With r2SCAN+rVV10, we obtain for a neutral Sb vacancy in BiSb3Te6 in R-3m (Sb-rich) a formation energy without structural relaxation of 1.28 eV.
Calculations on a neutral S vacancy in Cu2FeGeS4 in I-42m (S-rich) with r²SCAN yield a formation energy without structural relaxation of 3.42 eV and a change in total magnetization of 0.0 μ_B.
Calculations on V_Mn[0] in Al4 Co1 Mn3 in P4/mmm, tetragonal (Wyckoff site 2g, x = 0, y = 0, z = 0.26, manganese-rich environment) with r²SCAN yield a formation energy without structural relaxation of 1.46 eV.
Calculations on V_Sb[0] in Mo2 S2 Sb1 in P2₁/m, monoclinic (Sb-rich limit) with r²SCAN yield a formation energy without structural relaxation of 2.15 eV and a change in total magnetization of 0.0 μ_B.
Calculations on V_Zn[0] in LiZn(CO₃)(OH) in Pmn2₁, orthorhombic (Zn-rich limit) with r²SCAN yield a formation energy without structural relaxation of 7.26 eV.
With r²SCAN, we obtain for V_Ir[0] in Ca3 Ir4 Si4 in I4̄3m, cubic (Ir-rich limit) a formation energy without structural relaxation of 3.04 eV and a change in total magnetization of 0.0 μ_B.
Calculations on V_In[0] in In1 Si1 Te3 in P3̄1m, trigonal (In-rich limit) with r2SCAN+rVV10 yield a formation energy without structural relaxation of 3.43 eV.
With r²SCAN, we obtain for a neutral Ir vacancy in B2 YIr in Pm-3m (Ir-rich) a formation energy without structural relaxation of 1.11 eV and a change in total magnetization of 1.2 μ_B.
Calculations on V_Sc[0] in Hf3 N4 Sc2 in P3̄m1, trigonal (Sc-rich limit) with r²SCAN yield a formation energy without structural relaxation of 5.37 eV and a change in total magnetization of 0.0 μ_B.
Calculations on a neutral Th vacancy in ThAgIn in P63/mmc (Th-rich) with r²SCAN yield a formation energy without structural relaxation of 2.16 eV.
With r²SCAN, we obtain for V_Si[0] in B1 Nb5 Si3 in P6₃/mcm, hexagonal (Si-rich limit) a formation energy without structural relaxation of 3.63 eV.
With r²SCAN, we obtain for v_Ni[0] in Ni1 S4 V2 in C2/m, monoclinic (Ni-rich limit) a formation energy without structural relaxation of 1.26 eV and a change in total magnetization of 0.0 μ_B.